Formula	Space group	Functional	Result
NbSTe	R3m	PBE+D3(BJ)	volume of the conventional unit cell (hexagonal axes) 195.2 Å³; number of formula units Z 3
zinc-blende boron monophosphide	F-43m	GFN1-xTB (tight binding)	unit cell volume (Z = 4) 95.75 Å³
Al31BSb16P16	C2	HSEsol	volume of the unit cell (Z = 2) 3034 Å³
Ti3SnO8	C222	rigid-ion Morse (force field)	cell volume V 284.8 Å³; number of formula units Z 2
T′-La2PdO4	I4/mmm	r2SCAN	cell volume V (14 atoms) 207.7 Å³; volume per atom 14.83 Å³
tetragonal tungstia	P4/nmm	PBE	unit cell volume 114.2 Å³; number of formula units Z 2
cubic PbTiO3	Pm-3m	HSE06	unit-cell volume 60.35 Å³; number of formula units Z 1; volume per atom 12.07 Å³
SbOF (antimony(III) oxide fluoride)	Pnma	r²SCAN+rVV10	cell volume V 172.7 Å³; number of formula units Z 4
Li4CuWO6	C2	r²SCAN+U	unit cell volume (Z = 2) 217.0 Å³; volume per atom 9.040 Å³
ScGeSbTe4	R3m	rVV10	unit cell volume (hexagonal axes, Z = 3) 659.9 Å³
CsKSn2Cl6	P4/mmm	PBEsol	conventional cell volume 331.7 Å³; number of formula units Z 1
Pd5PtZnAl	P4/mmm	PET-OMat-S (machine-learned potential)	volume of the conventional unit cell (8 atoms) 119.5 Å³; volume per atom 14.94 Å³
AgVF7	P21	r²SCAN+U	cell volume V 267.1 Å³; number of atoms in the cell 18; volume per atom 14.84 Å³
Na3MoCl6 (sodium hexachloromolybdate(III))	P-31c	PBE	unit cell volume (Z = 2) 520.8 Å³
NbNi2Si2	I4/mmm	HSE06	volume of the conventional unit cell 126.6 Å³; number of atoms in the cell 10; volume per atom 12.66 Å³
MgLi2SiTe4	I-42m	PET-OMat-S+D3(BJ) (machine-learned potential)	cell volume 463.8 Å³; number of formula units Z 2